Computed values

formula  space group  system  measured  theory  result
ZrSi$_{5}$C$_{4}$Ge$_{2}$  R3  -  -  MACE-MPA-0 (machine-learned potential)  lowest optical phonon at the zone centre (negative if imaginary) 102.2 cm⁻¹
B2 ruthenium monoaluminide  Pm-3m  (001) plane strained biaxially by +2.4%  -  SevenNet-0 (machine-learned potential)  lowest optical phonon at the zone centre (negative if imaginary) 160.2 cm⁻¹
WPtGe$_{2}$  Fm-3m  -  -  r2SCAN  lowest optical phonon at the zone centre (negative if imaginary) 120.7 cm⁻¹; electron-phonon coupling constant λ 0.331; electrons' mean free path at 300 K 12.24 nm
calcium monoselenide (CaSe)  P6$_{3}$/mmc  -  -  PBEsol  lowest optical phonon at the zone centre (negative if imaginary) 82.72 cm⁻¹; mean lattice thermal conductivity at 300 K 11.52 W/(m K); lattice thermal conductivity across the c axis at 300 K 7.707 W/(m K); lattice thermal conductivity along the c axis at 300 K 19.15 W/(m K); mean lattice thermal conductivity at 300 K with a single isotope of each element 11.92 W/(m K)
ZnSiO3  R-3c  -  -  MACE-MPA-0 (machine-learned potential)  lowest optical phonon at the zone centre (negative if imaginary) 128.7 cm⁻¹
ordered Sc$_{0.5}$In$_{0.5}$N  P4/mmm  (001) plane strained biaxially by -2%  -  PBEsol  lowest optical phonon at the zone centre (negative if imaginary) 156.9 cm⁻¹
tetragonal titanium(II) hydride  -  [001]–[110] shear strain: +2.25%  -  PBEsol  lowest optical phonon at the zone centre (negative if imaginary) 1134 cm⁻¹; electron-phonon coupling constant λ 0.248; electrons' mean free path at 300 K 7.493 nm
NbWC  Pmn2$_{1}$  -  -  PET-OMAD-S (machine-learned potential)  lowest optical phonon at the zone centre (negative if imaginary) 117.0 cm⁻¹
RuIrCuAg  P4mm  -  -  r2SCAN  lowest optical phonon at the zone centre (negative if imaginary) 92.21 cm⁻¹
HfNiGe  F-43m  (001) plane strained biaxially by -3.6%  -  PBEsol  lowest optical phonon at the zone centre (negative if imaginary) 181.8 cm⁻¹; mean lattice thermal conductivity at 300 K 20.34 W/(m K); lattice thermal conductivity across the c axis at 300 K 21.66 W/(m K); lattice thermal conductivity along the c axis at 300 K 17.70 W/(m K); mean lattice thermal conductivity at 300 K with a single isotope of each element 21.12 W/(m K)
TaMo3  Pm-3m  -  -  MACE-MPA-0 (machine-learned potential)  lowest optical phonon at the zone centre (negative if imaginary) 46.45 cm⁻¹
RuPtAgTi  F-43m  -  -  r2SCAN  lowest optical phonon at the zone centre (negative if imaginary) 134.2 cm⁻¹
HfZrCSi  P4/mmm  -  -  PBE  lowest optical phonon at the zone centre (negative if imaginary) 47.45 cm⁻¹
YAg$_{2}$  I4/mmm  same cell size and shape as ScAg$_{2}$  -  PET-OMAD-S (machine-learned potential)  lowest optical phonon at the zone centre (negative if imaginary) 148.2 cm⁻¹
zinc-blende GaAs  F-43m  -1.2% uniaxial strain along [110]  unstrained GaAs (zincblende, F-43m): thermal conductivity = 44 W/(m K) (298 K)  PBEsol  lowest optical phonon at the zone centre (negative if imaginary) 268.0 cm⁻¹; mean lattice thermal conductivity at 300 K 36.68 W/(m K); mean lattice thermal conductivity at 300 K with a single isotope of each element 37.46 W/(m K)
TaMoN  P3m1  -  -  PET-OMat-S (machine-learned potential)  lowest optical phonon at the zone centre (negative if imaginary) 81.13 cm⁻¹
RuMg  P-6m2  -  -  r2SCAN  lowest optical phonon at the zone centre (negative if imaginary) 153.8 cm⁻¹
Lu$_{3}$InP  Pm-3m  -  -  PET-OMAD-S (machine-learned potential)  lowest optical phonon at the zone centre (negative if imaginary) 40.37 cm⁻¹
WNb2CN2  P3m1  -  -  PBEsol  lowest optical phonon at the zone centre (negative if imaginary) 155.4 cm⁻¹
Zr4Al2CN  P-3m1  -  -  PBEsol  lowest optical phonon at the zone centre (negative if imaginary) 72.51 cm⁻¹; resistivity from phonons at 300 K (in the basal plane) 30.15 μΩ cm; resistivity from phonons at 300 K (along c) 49.74 μΩ cm; electron-phonon coupling constant λ 0.408; electrons' mean free path at 300 K 7.059 nm
GaBAsSb  R3m  -  -  MACE-MPA-0 (machine-learned potential)  lowest optical phonon at the zone centre (negative if imaginary) 71.59 cm⁻¹
Ca$_{2}$ZnN$_{2}$  I4/mmm  -  -  PBE  lowest optical phonon at the zone centre (negative if imaginary) 156.4 cm⁻¹
ordered Sc$_{0.5}$Al$_{0.5}$N  P-4m2  (001) plane strained biaxially by -1.6%  -  PBE  lowest optical phonon at the zone centre (negative if imaginary) 260.0 cm⁻¹
cubic perovskite CsHgF$_{3}$  -  at 2.5 GPa  -  PBEsol  lowest optical phonon at the zone centre (negative if imaginary) 60.34 cm⁻¹
NbIrCo2  P4/mmm  -  -  PBE  lowest optical phonon at the zone centre (negative if imaginary) 144.1 cm⁻¹
Cu3Au-type PtNi$_{3}$  -  at 6 GPa  -  PET-OMat-S (machine-learned potential)  lowest optical phonon at the zone centre (negative if imaginary) 159.1 cm⁻¹
TaSi$_{3}$C$_{4}$  P3m1  -  -  GFN1-xTB (tight binding)  lowest optical phonon at the zone centre (negative if imaginary) 79.55 cm⁻¹
CoNiSi$_{2}$  P4/mmm  (100) plane strained biaxially by -3.6%  -  GFN1-xTB (tight binding)  lowest optical phonon at the zone centre (negative if imaginary) 45.86 cm⁻¹
rocksalt strontium monosulfide  -  uniaxial [111] strain of -1.2%  -  PBEsol  lowest optical phonon at the zone centre (negative if imaginary) 185.9 cm⁻¹; mean lattice thermal conductivity at 300 K 12.84 W/(m K); lattice thermal conductivity across the c axis at 300 K 12.71 W/(m K); lattice thermal conductivity along the c axis at 300 K 13.10 W/(m K); mean lattice thermal conductivity at 300 K with a single isotope of each element 12.96 W/(m K)
PtAu  R-3m  -  -  PBE  lowest optical phonon at the zone centre (negative if imaginary) 56.90 cm⁻¹
ordered Nb$_{0.5}$Ta$_{0.5}$W  Cmm2  -  -  r2SCAN  lowest optical phonon at the zone centre (negative if imaginary) 90.29 cm⁻¹
InGaAlN3  P3m1  -  -  PET-MAD-S 1.6+D3(BJ) (machine-learned potential)  lowest optical phonon at the zone centre (negative if imaginary) 95.98 cm⁻¹